Computed values

r2SCAN+rVV10 run on Zn4GaSbSe8 (P-4) finished: total spin moment per formula unit = 0.00 μB